| Crystal | Space group | Method | Average atomic basin volume of potassium from Bader analysis [Å3] | Average atomic basin volume of bromine from Bader analysis [Å3] | Average atomic basin volume of fluorine from Bader analysis [Å3] |
|---|---|---|---|---|---|
| K2Br3F6 | C2/c | DFT (r2SCAN) | 20.0 | 29.4 | 17.3 |